orthorhombic RhCrLiO4 (space group Imma, no. 74) by PBE+U => conventional cell volume 304.4 Å³, number of formula units Z 4